First-principles data

ScInN₂ (space group P-4m2) / AM05 / volume 15.0 Å³/atom
Cu₂Ga₂SeS₃ (space group C2), hole-type charge carriers / r2SCAN+SOC (remark: The undoped crystal's own electrons and holes change the coefficient by 10 μV/K or more up to 10¹⁸ per cm³ at 900 K, and the second set's often at heavier doping and lower temperature too. Those values hang on the gap, and on giving electrons and holes the same relaxation time. r2SCAN usually makes a gap too narrow. HSE06 gives these bands a gap of 1.93 eV) / highest power factor over relaxation time (300 K) 14 ×10¹⁰ W/(m K² s) / highest power factor over relaxation time (600 K) 41 ×10¹⁰ W/(m K² s) / highest power factor over relaxation time (900 K) 62 ×10¹⁰ W/(m K² s)
BaRh12Si6 (space group R-3m) / DFT (r2SCAN) / interband ε2 (0.5 eV) 76 / interband ε2 (0.75 eV) 48 / interband ε2 (1 eV) 30 / interband ε2 (1.25 eV) 25 / interband ε2 (1.5 eV) 19 / interband ε2 (2 eV) 18
YCu₂Sn₂ (space group P4/nmm) / DFT (r2SCAN) / reflectance (450 nm) 55 % / reflectance (550 nm) 58 % / reflectance (633 nm) 55 % / reflectance (650 nm) 55 %
Fd-3m LaPt₂(110)/Fm-3m Tl₂PtCl₆(110) interface / r2SCAN+rVV10 (remark: this method failed a lab check: work of separation) / work of separation 2.43 J/m²
glassy GeSiTeSe (atomic ratio Ge:Si:Te:Se = 18:30:36:16) / r2SCAN+rVV10 (remark: a learned potential made the glass) / harmonic heat capacity (100 K) 0.195 J/(g K) / harmonic heat capacity (150 K) 0.237 J/(g K) / harmonic heat capacity (200 K) 0.261 J/(g K) / harmonic heat capacity (250 K) 0.276 J/(g K) / harmonic heat capacity (300 K) 0.285 J/(g K) / harmonic heat capacity (400 K) 0.296 J/(g K)
tetragonal YNbO₄ (space group I4₁/a), nitrogen incorporated on the oxygen sublattice, in the growth environment that most promotes this defect / r2SCAN with HSE06 band edges (remark: further charges may be stable) / formation energy with Fermi level at valence band top (charge +3) -2.67 eV / formation energy with Fermi level at valence band top (charge +2) -1.01 eV / formation energy with Fermi level at valence band top (charge +1) 0.78 eV / formation energy with Fermi level at valence band top (charge 0) 2.65 eV / formation energy with Fermi level at valence band top (charge -1) 4.55 eV
C7H10N2O6 (space group C2/c) / r2SCAN+rVV10 / electrons per atom (filled shells, C 2p) 2.3 / band centre from the valence band top (filled shells, C 2p) -5.11 eV / electrons per atom (filled shells, H 1s) 0.6 / band centre from the valence band top (filled shells, H 1s) -5.59 eV / electrons per atom (filled shells, O 2p) 4.7 / band centre from the valence band top (filled shells, O 2p) -3.09 eV